Calculations on Li2CdTiO4 [I-42m, no. 121] with r²SCAN yield a computed energy band gap of 3.49 eV.
With r²SCAN, we obtain for Y2ZnIn3 [P6_3/mmc, no. 194] a computed energy band gap of 0.00 eV.
Calculations on Ag2Cu3Cl8 [P-1] with HSE06 yield a computed energy band gap of 1.68 eV.
Calculations on a HfAuAl(11-20) slab [P-6m2, no. 187] (6.6 Å thick film) with GGA-PBEsol yield a computed energy band gap of 0.00 eV.
With r²SCAN, we obtain for Ni3PdSi4 [P2_1/m, no. 11] a computed energy band gap of 0.00 eV.
Calculations on KAm2Cl6 [P-31m, no. 162] with r²SCAN+rVV10 yield a computed energy band gap of 0.00 eV.
Calculations on La4Bi2AsSe [P2/m, no. 10] with r²SCAN+rVV10 yield a computed energy band gap of 0.00 eV.
With HSE06, we obtain for Cu6WO12 [R-3, no. 148] a computed energy band gap of 1.05 eV.
With HSE06, we obtain for Zn2P2O7 [P2_1/c, no. 14] a computed energy band gap of 5.92 eV.
With rVV10, we obtain for PbSnSSe [Pmm2] a computed energy band gap of 0.55 eV.
Calculations on K2AuLiTe2 [C2/m, no. 12] with PBE0-1/3 yield a computed energy band gap of 3.48 eV.
With r²SCAN+rVV10, we obtain for CaHfBr6 [P-31m, no. 162] a computed energy band gap of 2.98 eV.